Calculated properties

- HfZrTa2Ge2 [I4mm]: LDA (remark: doubtful: it includes the strain energy of another functional's geometry) formation energy from the elements -0.66 eV atom⁻¹
- CaAs2O6 [P63/mcm]: r2SCAN formation energy from the elements -1.93 eV atom⁻¹
- chalcopyrite AgInTe2: revPBE+D3 formation energy from the elements -0.12 eV atom⁻¹ [experiment: formation enthalpy -123 kJ/mol]
- K2RhF8 [C2/m]: r2SCAN formation energy from the elements -2.03 eV atom⁻¹
- Pd2AuZn3 [P4/mmm]: PBEsol formation energy from the elements -0.45 eV atom⁻¹
- Fr2AgInF6 [Fm-3m]: r2SCAN formation energy from the elements -2.60 eV atom⁻¹
- Tl2Ag2F7 [Cmmm]: r2SCAN formation energy from the elements -1.65 eV atom⁻¹
- Ba2NiGe [R3m]: HSE06 formation energy from the elements -0.39 eV atom⁻¹
- Tl2HfI4Br2 [C2/m]: r2SCAN+rVV10 formation energy from the elements -1.06 eV atom⁻¹
- CuC2N2Se2 [P-1]: r2SCAN+D4 (remark: doubtful: it includes the strain energy of another functional's geometry) formation energy from the elements 0.32 eV atom⁻¹
- Pd2PtAu [R-3m]: r2SCAN formation energy from the elements -0.04 eV atom⁻¹
- MgZr5Al3 [P63/mcm]: r2SCAN formation energy from the elements -0.39 eV atom⁻¹
- Y2Ni5P3 [Cmc21]: r2SCAN formation energy from the elements -0.93 eV atom⁻¹
- Al2SeSI2 [P-1]: optB88-vdW (remark: doubtful: it includes the strain energy of another functional's geometry) formation energy from the elements -1.09 eV atom⁻¹
- MgGa2SnN4 [I-42m]: r2SCAN formation energy from the elements -0.53 eV atom⁻¹
- Hg4Se2STe [I-42m]: r2SCAN (remark: doubtful) formation energy from the elements -0.21 eV atom⁻¹
- calcite-type AlBO3: r2SCAN formation energy from the elements -2.96 eV atom⁻¹
- RbAcMo2O7 [P4/mmm]: r2SCAN+U formation energy from the elements -2.54 eV atom⁻¹
- CoCu [Amm2]: OFR2 (remark: doubtful: it includes the strain energy of another functional's geometry) formation energy from the elements 0.16 eV atom⁻¹
- HfFeCo4 [F-43m]: r2SCAN formation energy from the elements -0.17 eV atom⁻¹
- SnTeS4 [P2/m]: r2SCAN+rVV10 formation energy from the elements -0.20 eV atom⁻¹
- ScNbGaC [P-6m2]: r2SCAN formation energy from the elements -0.67 eV atom⁻¹
- Sr3MnSb2O9 [P-3m1]: r2SCAN+U formation energy from the elements -2.47 eV atom⁻¹
- LaAg5F8 [I-4m2]: r2SCAN formation energy from the elements -2.07 eV atom⁻¹
- CuGaSi2 [Imm2]: r2SCAN formation energy from the elements 0.14 eV atom⁻¹
- HfZrCo4B4 [P4/mmm]: r2SCAN formation energy from the elements -0.62 eV atom⁻¹
- Mg4Ag5Ga2 [C2/m]: r2SCAN formation energy from the elements -0.12 eV atom⁻¹
- C5H5AuClOP [Fdd2]: r2SCAN+rVV10 formation energy from the elements -0.19 eV atom⁻¹
- ReNiPdSe6 [P312]: HSE06 (remark: doubtful: it includes the strain energy of another functional's geometry) formation energy from the elements -0.14 eV atom⁻¹
- perovskite RbCoF3: MS2 formation energy from the elements -2.35 eV atom⁻¹
- KAuSeS [I4/m]: SCAN (remark: doubtful: it includes the strain energy of another functional's geometry) formation energy from the elements -0.75 eV atom⁻¹
- Sr2Cu4AuSb3 [P-4m2]: r2SCAN formation energy from the elements -0.51 eV atom⁻¹